Calculations on VCuCl2F (P2/m) with DFT (PBEsol) yield a volume of the conventional unit cell (5 atoms) of 83.91 Å³.
With rVV10, we obtain for CS2 (Pa-3) a volume of the conventional unit cell of 189.0 Å³ and a number of atoms in the cell of 12.
Calculations on Cd<sub>2</sub>SeTe<sub>2</sub>Zn (I-4m2) with rev-vdW-DF2 yield a volume of the conventional unit cell (Z = 2) of 380.4 Å³ and a volume per atom of 31.70 Å³.
With DFT (r2SCAN), we obtain for Ti13Ta3N16 (Pm-3m) a volume of the conventional unit cell of 622.7 Å³ and a number of atoms in the cell of 64.
Calculations on InN (P-6m2) with GFN1-xTB (tight binding) yield a volume of the conventional unit cell (Z = 1) of 30.43 Å³.
Calculations on IrF3 (Im-3) with r2SCAN+rVV10 yield a volume of the conventional unit cell (32 atoms) of 410.6 Å³.
With LAK, we obtain for L12 AuCu<sub>3</sub> (Pm-3m) a volume of the conventional unit cell of 55.68 Å³ and a number of atoms in the cell of 4.
Calculations on lithium hexafluorotitanate (P-31m) with hybrid DFT (HSE06) yield a volume of the conventional unit cell (Z = 1) of 92.31 Å³.
Calculations on Ce<sub>3</sub>FeSe<sub>8</sub>Tl<sub>3</sub> (R-3m) with r2SCAN+rVV10 yield a volume of the conventional unit cell (hexagonal axes) of 1379 Å³, a number of atoms in the cell of 45 and a volume per atom of 30.64 Å³.
With vdW-DF, we obtain for BaIr (R-3m) (remark: doubtful) a volume of the conventional unit cell (hexagonal axes) of 437.4 Å³ and a number of formula units Z of 6.
With DFT (PBEsol), we obtain for C<sub>4</sub>HfTi<sub>3</sub> (Pm-3m) a volume of the conventional unit cell of 84.31 Å³ and a number of formula units Z of 1.
With DFT (r2SCAN), we obtain for LaRuIrGa2 (I-4m2) a volume of the conventional unit cell (10 atoms) of 188.3 Å³.
With MACE-MPA-0 (machine-learned potential), we obtain for CoSiTi (P-62m) a volume of the conventional unit cell of 116.4 Å³ and a number of formula units Z of 3.
With DFT (r2SCAN), we obtain for Co<sub>3</sub>NiPd (Cmcm) a volume of the conventional unit cell of 233.3 Å³ and a number of atoms in the cell of 20.
Calculations on AgCr3O8 (C2/m) with r2SCAN+U yield a volume of the conventional unit cell (24 atoms) of 319.7 Å³ and a volume per atom of 13.32 Å³.
Calculations on AlCFe<sub>3</sub> (R-3m) with DFT (r2SCAN) yield a volume of the conventional unit cell (hexagonal axes, 15 atoms) of 166.5 Å³.